Calculated properties

Formula & Symmetry & Method & Result \\
\hline
Sc2OsTl & P4/mmm & r2SCAN & unit cell volume (4 atoms) 78.96 Å³; volume per atom 19.74 Å³ \\
monoclinic intermetallic La2Pt6Ga & C2/m, #12 & r2SCAN & unit cell volume (Z = 2) 344.9 Å³ \\
cubic ReSTe & F-43m, #216 & PBEsol & unit cell volume (Z = 16) 1008 Å³ \\
Ag5In3 & Cmmm & r2SCAN & unit cell volume 308.0 Å³; number of formula units Z 2 \\
SrMn4O7 & C2/c & PBE+U & unit cell volume 751.2 Å³; number of formula units Z 4; volume per atom 15.65 Å³ \\
Sr6Mn2TiGe3O18 & P3m1 & r2SCAN & unit cell volume (Z = 1) 333.9 Å³ \\
monoclinic Zr2Pt2S2Te5Se & Cm, #8 & PBEsol & unit cell volume 578.9 Å³; number of formula units Z 2 \\
trigonal Ga2NP & P3m1, #156 & PBE+D3 & unit cell volume 63.23 Å³; number of atoms in the cell 4 \\